VI3 [C2/m]
functional: r2SCAN+D3(BJ)
conventional cell volume (16 atoms): 567.4 Å³

Ta2Nb3 [I4/mmm, tetragonal]
functional: LDA
conventional cell volume: 172.1 Å³
number of atoms in the cell: 10

Ga2NP [P-6m2]
functional: rev-vdW-DF2
conventional cell volume (Z = 1): 81.07 Å³

Sr3Ta2O3S4 [P63, hexagonal]
functional: HSE06
conventional cell volume (Z = 2): 499.6 Å³
volume per atom: 20.82 Å³

Ti2AlSi [P4/mmm, tetragonal]
functional: HSE12
conventional cell volume (Z = 1): 59.55 Å³

KBiO3 (potassium bismuthate) [I4/mcm, tetragonal]
functional: r2SCAN
conventional cell volume (Z = 4): 291.4 Å³
volume per atom: 14.57 Å³

α-dirhodium trioxide
functional: rVV10
conventional cell volume (hexagonal axes, 30 atoms): 333.0 Å³

NaInTe2 [I4/mcm, tetragonal]
functional: PBEsol
conventional cell volume: 481.2 Å³
number of formula units Z: 4

Ba2FeNbO6 (barium ferroniobate) [P4/mmm, tetragonal]
functional: PBE
conventional cell volume (Z = 1): 137.7 Å³
volume per atom: 13.77 Å³

BaAgZn2 [R-3m]
functional: PET-OMAD-S (machine-learned potential)
conventional cell volume (hexagonal axes, 12 atoms): 294.8 Å³

CdZn3SeTe3 [P3m1]
functional: PBE
conventional cell volume: 240.2 Å³
number of formula units Z: 1
volume per atom: 30.03 Å³

HfSi3C4 [R3m]
functional: r2SCAN
conventional cell volume (hexagonal axes, Z = 3): 279.9 Å³